Simulation summary

CdPb4S5 (#79); MACE-MPA-0 (machine-learned potential); formation enthalpy: -0.52 eV atom⁻¹
terbium diantimonide (TbSb2) (#64); r2SCAN+rVV10; L*: 72; CIELAB a*: 3; colour coordinate b*: 2; C* value in CIELAB color space: 4
Al2As2Cs2O9 (#2), free carriers (electrons); HSE06+SOC; maximum power factor per unit relaxation time (PF/τ) at room temperature: 2.8 ×10¹⁰ W/(m K² s); maximum power factor per unit relaxation time (PF/τ) at 600 K: 7.8 ×10¹⁰ W/(m K² s); maximum power factor per unit relaxation time (PF/τ) at 900 K: 14 ×10¹⁰ W/(m K² s)
CuF12Li6 (#148); r²SCAN; magnetization: 0.062 T; spin polarisation at the Fermi level: -100 %
Ag3Ca2Sc (#123); r²SCAN; EFG Vzz (Ca): -1.03 ×10²¹ V/m²; EFG asymmetry (Ca): 0.00; absolute value of eQV_zz/h at the calcium nucleus: 1.02 MHz; highest zero-field quadrupole resonance frequency of the Ca nuclei: 0.218 MHz; EFG Vzz (Sc): 1.52 ×10²¹ V/m²; EFG asymmetry (Sc): 0.00
BaO9V4 (#13); r2SCAN+U; second-order elastic constant C11: 106 GPa; second-order elastic constant C12: 59.2 GPa; second-order elastic constant C13: 62.4 GPa; second-order elastic constant C22: 242 GPa; second-order elastic constant C23: 64.3 GPa; second-order elastic constant C33: 186 GPa
double perovskite Ba2LiO6Os; r²SCAN; bulk modulus B: 95 GPa
BiIn2 (#71); r2SCAN+rVV10; volume-normalized absorption cross section of a small nanosphere in water (400–700 nm): 8.7 μm²/μm³; volume-normalized absorption cross section of a small nanosphere in water (700–1350 nm): 1.7 μm²/μm³
FeInO3 (R-3); r2SCAN+U; formation enthalpy: -1.77 eV atom⁻¹
Mo2MnFe5B2 (P4/mbm); r²SCAN; Mo-4d N(EF) per eV per Mo atom: 0.74; Mn-3d N(EF) per eV per Mn atom: 0.72; Fe-3d N(EF) per eV per Fe atom: 0.87; B-2p N(EF) per eV per B atom: 0.12
LuMn2PbTe8 (#156); r2SCAN+rVV10, for the best-conducting or the mean polarisation (remark: above a zero of ε1 at 0.35 eV that is too damped to count); energy of the lowest-lying plasmon mode for the most conducting or the mean polarization: 16.11 eV
H3KLi2O3(001) surface (#11), outermost layer H, subsurface O; r2SCAN+rVV10; depth of empty surface states below the conduction band minimum: 1.09 eV; directionally averaged tensile surface stress: 0.2 N/m
Cd2Se3TeZn2 (#5); r²SCAN; bulk modulus B: 54 GPa
Cu2MgO3(001) surface (#59); r2SCAN+rVV10; surface energy: 1.05 J/m²
GeO16Sn7 (#71); r²SCAN; position of the strongest Raman peak: 631 1/cm; percentage contribution of the strongest mode to the total integrated Raman intensity: 58; scattering efficiency of the strongest Raman-active phonon: 48 ×10⁻⁹ per cm per sr; differential Raman cross section per unit volume summed over all lines: 84 ×10⁻⁹ per cm per sr; average ion-clamped dielectric constant: 4.13
CuHfInPt (#216); HSE06; volume per atom: 16.9 Å^3/atom